Calculated properties

According to r²SCAN, intermetallic Pd4Au [No. 71] has a shear modulus of 44 GPa.
According to r2SCAN+U+rVV10, MoB2O6 [No. 4] has a shear modulus of 22 GPa and a Young's modulus of 54 GPa.